Computed values

Ti4PdAl (P4/mmm) by DFT-r2SCAN -> width of the hyperbolic frequency range 0.00 eV, average interband contribution to Im(ε) in the 800–2500 nm range 36
scandium magnesium nitride Sc2MgN (Cmcm) by DFT-r2SCAN -> formation enthalpy -1.1 eV per atom
delafossite ScCuO2 (R-3m), point defect Fe_Cu, substitution level 1/7 by DFT-r2SCAN -> net spin magnetic moment per cell 3 μB, maximum site-projected spin moment 2.815 μB
C4H12AgN2O6 (C2/c) by r2SCAN+D3(BJ) -> formation enthalpy -0.6 eV per atom